Computed values

r2SCAN gives Nb₂ZnSe₄ (C2/m) an imaginary dielectric function ε_2 (interband only) at 3 eV of 15 and an imaginary dielectric function ε_2 (interband only) at 5 eV of 13.
r2SCAN gives Zn₂AuAg (P4/mmm) an imaginary dielectric function ε_2 (interband only) at 3 eV of 6.3 and an imaginary dielectric function ε_2 (interband only) at 5 eV of 3.6.
r2SCAN predicts that In₅Sc₄Sr (P4/mmm) has an imaginary dielectric function ε_2 (interband only) at 0.5 eV of 49, an imaginary dielectric function ε_2 (interband only) at 0.75 eV of 38, an imaginary dielectric function ε_2 (interband only) at 1 eV of 39, an imaginary dielectric function ε_2 (interband only) at 1.25 eV of 36, an imaginary dielectric function ε_2 (interband only) at 1.5 eV of 24 and an imaginary dielectric function ε_2 (interband only) at 2 eV of 20.
r2SCAN predicts that GaRhNiTi (I-4m2) has an imaginary dielectric function ε_2 (interband only) at 3 eV of 21 and an imaginary dielectric function ε_2 (interband only) at 5 eV of 10.